DFT-r2SCAN run on In2B2N3As in R3m finished: ΔE_f = 0.0 eV/atom
r2SCAN+rVV10 run on At8BeZn3 in C2 (remark: doubtful: it includes the strain energy of another functional's geometry) finished: ΔE_f = -0.7 eV/atom